CaAl2S4 (Cccm)
functional: r²SCAN
phonon entropy S<sub>ph</sub>(50 K): 13.3 J/(mol K)
phonon entropy S<sub>ph</sub>(100 K): 50.4 J/(mol K)
phonon entropy S<sub>ph</sub>(200 K): 123.2 J/(mol K)
phonon entropy S<sub>ph</sub>(298 K): 179.2 J/(mol K)
phonon entropy S<sub>ph</sub>(600 K): 291.2 J/(mol K)
phonon entropy S<sub>ph</sub>(1000 K): 378.7 J/(mol K)

InScS<sub>3</sub> (P2<sub>1</sub>/m)
functional: r2SCAN+rVV10
phonon entropy S<sub>ph</sub>(50 K): 20.0 J/(mol K)
phonon entropy S<sub>ph</sub>(100 K): 53.0 J/(mol K)
phonon entropy S<sub>ph</sub>(200 K): 112.0 J/(mol K)
phonon entropy S<sub>ph</sub>(298 K): 155.0 J/(mol K)
phonon entropy S<sub>ph</sub>(600 K): 237.5 J/(mol K)
phonon entropy S<sub>ph</sub>(1000 K): 300.0 J/(mol K)

Dy<sub>2</sub>OS<sub>2</sub> (P2<sub>1</sub>/c)
functional: r²SCAN
phonon entropy S<sub>ph</sub>(50 K): 13.5 J/(mol K)
phonon entropy S<sub>ph</sub>(100 K): 44.5 J/(mol K)
phonon entropy S<sub>ph</sub>(200 K): 101.0 J/(mol K)
phonon entropy S<sub>ph</sub>(298 K): 142.5 J/(mol K)
phonon entropy S<sub>ph</sub>(600 K): 224.5 J/(mol K)
phonon entropy S<sub>ph</sub>(1000 K): 286.5 J/(mol K)

PtSrBaO<sub>3</sub> (C2/m)
functional: r²SCAN
phonon entropy S<sub>ph</sub>(50 K): 18.6 J/(mol K)
phonon entropy S<sub>ph</sub>(100 K): 57.6 J/(mol K)
phonon entropy S<sub>ph</sub>(200 K): 124.8 J/(mol K)
phonon entropy S<sub>ph</sub>(298 K): 173.4 J/(mol K)
phonon entropy S<sub>ph</sub>(600 K): 270.0 J/(mol K)
phonon entropy S<sub>ph</sub>(1000 K): 344.4 J/(mol K)

VSiF<sub>6</sub> (R-3)
functional: r2SCAN+U
phonon entropy S<sub>ph</sub>(50 K): 8.8 J/(mol K)
phonon entropy S<sub>ph</sub>(100 K): 34.4 J/(mol K)
phonon entropy S<sub>ph</sub>(200 K): 93.6 J/(mol K)
phonon entropy S<sub>ph</sub>(298 K): 146.4 J/(mol K)
phonon entropy S<sub>ph</sub>(600 K): 264.0 J/(mol K)
phonon entropy S<sub>ph</sub>(1000 K): 360.8 J/(mol K)

Al<sub>2</sub>Se<sub>2</sub>S (Imm2)
functional: r2SCAN+rVV10
phonon entropy S<sub>ph</sub>(50 K): 15.0 J/(mol K)
phonon entropy S<sub>ph</sub>(100 K): 46.5 J/(mol K)
phonon entropy S<sub>ph</sub>(200 K): 101.5 J/(mol K)
phonon entropy S<sub>ph</sub>(298 K): 142.5 J/(mol K)
phonon entropy S<sub>ph</sub>(600 K): 223.5 J/(mol K)
phonon entropy S<sub>ph</sub>(1000 K): 285.5 J/(mol K)

wurtzite beryllium monoxide (BeO)
functional: r²SCAN
phonon entropy S<sub>ph</sub>(50 K): 0.0 J/(mol K)
phonon entropy S<sub>ph</sub>(100 K): 0.8 J/(mol K)
phonon entropy S<sub>ph</sub>(200 K): 5.8 J/(mol K)
phonon entropy S<sub>ph</sub>(298 K): 13.4 J/(mol K)
phonon entropy S<sub>ph</sub>(600 K): 37.2 J/(mol K)
phonon entropy S<sub>ph</sub>(1000 K): 59.6 J/(mol K)
measured: standard entropy 13.77 J/(mol K) (bromellite, 298 K)

chalcopyrite ZnGeSb2 (I-42d)
functional: r2SCAN+rVV10
phonon entropy S<sub>ph</sub>(50 K): 24.0 J/(mol K)
phonon entropy S<sub>ph</sub>(100 K): 60.8 J/(mol K)
phonon entropy S<sub>ph</sub>(200 K): 116.8 J/(mol K)
phonon entropy S<sub>ph</sub>(298 K): 153.6 J/(mol K)
phonon entropy S<sub>ph</sub>(600 K): 221.6 J/(mol K)
phonon entropy S<sub>ph</sub>(1000 K): 272.4 J/(mol K)

AgRb<sub>2</sub>Br<sub>3</sub> (Pnma)
functional: r2SCAN+rVV10
phonon entropy S<sub>ph</sub>(50 K): 73.2 J/(mol K)
phonon entropy S<sub>ph</sub>(100 K): 154.2 J/(mol K)
phonon entropy S<sub>ph</sub>(200 K): 251.4 J/(mol K)
phonon entropy S<sub>ph</sub>(298 K): 309.6 J/(mol K)
phonon entropy S<sub>ph</sub>(600 K): 413.4 J/(mol K)
phonon entropy S<sub>ph</sub>(1000 K): 489.6 J/(mol K)

CoPt3 (Pm-3m)
functional: r²SCAN
phonon entropy S<sub>ph</sub>(50 K): 16.4 J/(mol K)
phonon entropy S<sub>ph</sub>(100 K): 54.8 J/(mol K)
phonon entropy S<sub>ph</sub>(200 K): 112.4 J/(mol K)
phonon entropy S<sub>ph</sub>(298 K): 150.0 J/(mol K)
phonon entropy S<sub>ph</sub>(600 K): 218.4 J/(mol K)
phonon entropy S<sub>ph</sub>(1000 K): 268.8 J/(mol K)

RuGaO<sub>4</sub> (P2<sub>1</sub>/c)
functional: r²SCAN
phonon entropy S<sub>ph</sub>(50 K): 3.6 J/(mol K)
phonon entropy S<sub>ph</sub>(100 K): 18.6 J/(mol K)
phonon entropy S<sub>ph</sub>(200 K): 59.4 J/(mol K)
phonon entropy S<sub>ph</sub>(298 K): 98.4 J/(mol K)
phonon entropy S<sub>ph</sub>(600 K): 186.0 J/(mol K)
phonon entropy S<sub>ph</sub>(1000 K): 258.6 J/(mol K)

Ca<sub>6</sub>N<sub>2</sub>Te<sub>3</sub> (R-3c)
functional: r2SCAN+rVV10
phonon entropy S<sub>ph</sub>(50 K): 36 J/(mol K)
phonon entropy S<sub>ph</sub>(100 K): 118 J/(mol K)
phonon entropy S<sub>ph</sub>(200 K): 253 J/(mol K)
phonon entropy S<sub>ph</sub>(298 K): 349 J/(mol K)
phonon entropy S<sub>ph</sub>(600 K): 531 J/(mol K)
phonon entropy S<sub>ph</sub>(1000 K): 669 J/(mol K)